{"compound": "C₉H₆N₂OS₂", "space_group": "P1̄", "method": "r2SCAN+rVV10", "electron band mass [mₑ]": 3.10}
{"compound": "LiCmTe₂", "space_group": "R3̄m", "method": "r2SCAN+rVV10", "electron band mass [mₑ]": 0.44}
{"compound": "PbI₂ (lead diiodide)", "system": "two-dimensional crystal, -1% biaxial strain in its plane", "method": "PBEsol", "electron band mass [mₑ]": 0.25}
{"compound": "NpBrCl₄", "space_group": "P1̄", "method": "r2SCAN+rVV10", "electron band mass [mₑ]": 12.00}
{"compound": "CrAsS4", "space_group": "C2/m", "method": "r2SCAN+rVV10", "electron band mass [mₑ]": 1.20}
{"compound": "Si₃C₄", "space_group": "C2/m", "method": "r2SCAN", "electron band mass [mₑ]": 0.40}
{"compound": "MgAl₂GeN₄", "space_group": "Pm", "method": "PBEsol", "electron band mass [mₑ]": 0.27}
{"compound": "Cu4I3Cl", "space_group": "P-43m", "method": "optB88-vdW", "electron band mass [mₑ]": 0.17}
{"compound": "PbCd₃SSe₃", "space_group": "P3m1", "method": "HSE06", "electron band mass [mₑ]": 0.29}
{"compound": "Tl2GeIBr3", "space_group": "I4mm", "method": "r2SCAN+rVV10", "electron band mass [mₑ]": 0.24}
{"compound": "Lu₂Zr₂O₇", "space_group": "C2/m", "method": "r2SCAN+D3(BJ)-ATM", "electron band mass [mₑ]": 0.50}
{"compound": "CdI2-type cobalt dibromide", "method": "r2SCAN+U+rVV10", "electron band mass [mₑ]": 13.00}
{"compound": "BaTiGe₂O₇", "space_group": "C2", "method": "r2SCAN", "electron band mass [mₑ]": 8.30}
{"compound": "LiBaPuS3", "space_group": "P21/m", "method": "r2SCAN+rVV10", "electron band mass [mₑ]": 4.10}
{"compound": "Li₈IrO₆", "space_group": "R3̄", "method": "r2SCAN", "electron band mass [mₑ]": 4.50}
{"compound": "SrTa2O6", "space_group": "P4/mmm", "method": "r2SCAN", "remark": "doubtful", "electron band mass [mₑ]": 0.43}